Simulation summary

Calculations on trigonal Co6Ge4Ir (P3m1, #156) with MVS (remark: another spin order may be lower) yield a magnetic moment of 6.88 μB per formula unit. With DFT-r2SCAN, we obtain for Nb2V4O9 (Cc) (remark: the magnetic order is undecided) a magnetic moment of 0.00 μB per formula unit. Calculations on tetragonal Sb2Ti (I4/mcm, #140) with r2SCAN+rVV10 yield a magnetic moment of 0.00 μB per formula unit. Calculations on monoclinic CrFe4Ni3 (C2, #5) with DFT-r2SCAN (remark: doubtful; another spin order may be lower) yield a magnetic moment of 9.50 μB per formula unit. With DFT-r2SCAN, we obtain for trigonal AlN2Y (P3121, #152) a magnetic moment of 0.00 μB per formula unit. Calculations on Hf2TcCo (Fm-3m) with DFT-r2SCAN yield a magnetic moment of 0.00 μB per formula unit. With DFT-r2SCAN, we obtain for tetragonal CaO4Pt2 (I41/a, #88) a magnetic moment of 0.00 μB per formula unit. Calculations on tetragonal Al2BaSe4 (I422, #97) with HSEsol yield a magnetic moment of 0.00 μB per formula unit. Calculations on URh2Zn20 (Fd-3m) with DFT-r2SCAN yield a magnetic moment of 2.63 μB per formula unit. Calculations on tetragonal K4O5Te (I4, #79) with DFT-r2SCAN yield a magnetic moment of 0.00 μB per formula unit. With DFT-HSE06, we obtain for rhombohedral CrF6Sr (R-3m, #166) (remark: another spin order may be lower) a magnetic moment of 2.0 μB per formula unit. With DFT-HSE06, we obtain for monoclinic AsCa2InN4 (P21, #4) a magnetic moment of 0.00 μB per formula unit. Calculations on tetragonal CoCuY2 (P4/mmm, #123) with DFT-PBEsol (remark: not the ground state) yield a magnetic moment of 0.53 μB per formula unit. With DFT-HSE06, we obtain for rhombohedral AlPSeZn (R3m, #160) a magnetic moment of 0.00 μB per formula unit. Calculations on Ta2VSi6 (C222) with revTPSS yield a magnetic moment of 0.00 μB per formula unit. With r2SCAN+U, we obtain for monoclinic La2Ni2O5 (C2/c, #15) a magnetic moment of 0.00 μB per formula unit.